Computed values

Ta2AgF12 in bilayer form / r²SCAN+rVV10 (remark: this method failed a lab check: normal stiffness) / kn 49.7 GPa/nm
bilayer TaNi2S2 / r²SCAN+rVV10 / kn 75.1 GPa/nm / interlayer sliding stiffness 18.0 GPa/nm / interlayer gap between outermost atomic planes 2.768 Å
PtSeS in bilayer form / r²SCAN+rVV10 / kn 41.3 GPa/nm / interlayer sliding stiffness 38.2 GPa/nm / interlayer gap between outermost atomic planes 2.761 Å
bilayer FeNiTe4 / r²SCAN+rVV10 / kn 99.1 GPa/nm / interlayer sliding stiffness 22.6 GPa/nm / interlayer gap between outermost atomic planes 2.824 Å
NbS2Cl2 in bilayer form / r²SCAN+rVV10 / kn 46.8 GPa/nm / interlayer sliding stiffness 11.8 GPa/nm / interlayer gap between outermost atomic planes 2.19 Å